formula & symmetry & system & theory & remark & result \\
\hline
cubic Rb$_{2}$Ca$_{2}$W$_{3}$O$_{12}$ & P2$_{1}$3, #198 & - & DFT-r2SCAN & - & volume per atom 20 Å³ per atom \\
hexagonal TaNbGe$_{2}$ & P$\bar{6}$m2, #187 & - & DFT-PBEsol & - & volume per atom 21 Å³ per atom \\
CuNiCo4S8 & F-43m & - & DFT-r2SCAN & - & calculated electronic band gap 0.0 eV \\
rhombohedral TiCo & R$\bar{3}$m, #166 & - & DFT-PBEsol & doubtful: it includes the strain energy of another functional's geometry & ΔH$_{mix}$ from the P63/mmc end members Ti and Co -383.6 meV atom⁻¹ \\
VTe2 & - & sheet, two layers, turned 180°, Te over V & rev-vdW-DF2 & - & maximum site-projected spin moment 0.930 μ_B \\
tetragonal KAlTe$_{2}$ & I4/mcm, #140 & - & r2SCAN+rVV10 & - & modulus of rigidity (G) 16 GPa; Young's modulus (Y) 39.2 GPa \\
BaInGeH & P3m1 & - & r2SCAN+rVV10 & - & net spin moment 0.0 μB/atom \\
rhombohedral potassium hexafluoroaurate(V) & R$\bar{3}$m, #166 & - & HSE06@PBE & - & calculated smallest direct gap 4.488 eV \\
Cs3AuO & P63/mmc & - & DFT-HSE06 & - & calculated electronic band gap 2.5 eV \\
Na2Tl2OBr2 & I4/mmm & - & r2SCAN+rVV10 & - & lowest optic-mode frequency ω$_{opt}$,min 37 cm⁻¹; maximum phonon frequency ω$_{max}$ at Γ (with NAC) 421 cm⁻¹; Na vibrational wavenumber (in phase with its own images) 188 cm⁻¹ \\
tetragonal RbSrBi & P4/nmm, #129 & - & PBEsol, at 300 K with vibrations & - & atomic volume at room temperature with phonon contributions (PBEsol) 48.36 Å³ per atom \\
orthorhombic TiTaCo$_{2}$Si$_{2}$ & Pmn2$_{1}$, #31 & (100) surface plane, 3.6 Å thick film & DFT-PBE & - & workfunction 4.5 eV \\
GaSe:Cd ([Cd] = 10^18 cm⁻³, growth temperature 800 °C, anion share 0.77) & - & - & VASP (PBEsol with hybrid band edges) & in holes, at the solubility limit & log10 doping limit (cm⁻³) 16.20 \\
cubic Sc$_{2}$CoCu & Fm$\bar{3}$m, #225 & - & r2SCAN+rVV10 & - & calculated electronic band gap 0.0 eV \\
Tc2RuSi2 & I4/mmm & - & DFT-r2SCAN & - & E$_{form}$ -0.5 eV atom⁻¹ \\
tetragonal cadmium carbodiimide & I$\bar{4}$m2, #119 & - & DFT-HSE06 & - & calculated electronic band gap 3.3 eV \\
tetragonal NaBa$_{2}$H$_{2}$I$_{3}$ & I4/mmm, #139 & - & DFT-r2SCAN & - & ρ 4.47 g cm⁻³; energy above the convex hull of competing phases 23 meV atom⁻¹; E$_{coh}$ per atom 3.13 eV atom⁻¹ \\
orthorhombic PdPtSe$_{2}$ & Pmna, #53 & - & r2SCAN+rVV10 & - & ρ 8.90 g cm⁻³; energy above the convex hull of competing phases 53 meV atom⁻¹; E$_{coh}$ per atom 4.32 eV atom⁻¹ \\
trigonal BaCd$_{2}$I$_{6}$ & P$\bar{3}$m1, #164 & - & HSE06+D3 & - & calculated electronic band gap 3.2 eV \\
rhombohedral CrPSe$_{3}$ & R$\bar{3}$, #148 & - & r2SCAN+rVV10 & - & volume per atom 22 Å³ per atom \\
Rh2SiTe2 & C2/m & - & r2SCAN+rVV10 & - & ρ 8.04 g cm⁻³; energy above the convex hull of competing phases 167 meV atom⁻¹; E$_{coh}$ per atom 4.75 eV atom⁻¹; N(E$_{F}$) 0.26 per eV per atom \\
trigonal W$_{2}$KrTe$_{4}$ & P$\bar{3}$m1, #164 & - & DFT-r2SCAN & - & E$_{form}$ -0.1 eV atom⁻¹ \\
MoTe$_{2}$:Ta ([Ta] = 10^18.5 cm⁻³, growth temperature 475 °C, anion share 0.6) & - & - & VASP (PBEsol with hybrid band edges) & - & log₁₀ of the valence-band hole concentration in cm⁻³ 18.07; log₁₀ solid solubility (cm⁻³) 20.41; chemical potential excess over saturation -0.536 eV \\
trigonal HfNb$_{2}$C$_{3}$ & P$\bar{3}$m1, #164 & - & DFT-PBEsol & - & ρ 9.73 g cm⁻³; N(E$_{F}$) 0.28 per eV per atom \\
Mg6SbAs3 & Cm & - & DFT (LDA) & - & volume per atom 22 Å³ per atom \\
cubic CdPdTe & F$\bar{4}$3m, #216 & - & DFT-PBE & - & volume per atom 23 Å³ per atom \\
LuMgIn2 & P4/mmm & - & DFT-r2SCAN & - & bulk resistivity at room temperature 9 micro-ohm cm \\
cubic TiWMoAl & F$\bar{4}$3m, #216 & - & EAM (force field) & - & softest optical mode frequency at q = 0 (negative if unstable) 155.4 cm⁻¹ \\
cubic TaWMoIr & F$\bar{4}$3m, #216 & - & DFT-PBE & - & DOS within ~0.2 eV of E$_{F}$ 1.012 states/eV per atom; Fermi-surface average of v$_{F}$ 3.660 10⁵ m/s \\
Fe3(AsO4)2(OH)2 & P-1 & - & r2SCAN+U & - & ρ 4.23 g cm⁻³; energy above the convex hull of competing phases -9 meV atom⁻¹ \\
monoclinic NaAgAl$_{2}$S$_{4}$ & Pc, #7 & - & DFT-PBE & - & ρ 2.87 g cm⁻³; energy above the convex hull of competing phases -14 meV atom⁻¹; E$_{coh}$ per atom 3.83 eV atom⁻¹ \\
orthorhombic RuAsP & Pmn2$_{1}$, #31 & - & r2SCAN, of the electrons alone, at long wavelengths & - & refractive index anisotropy (Δn) 0.578; optical index n 4.322 \\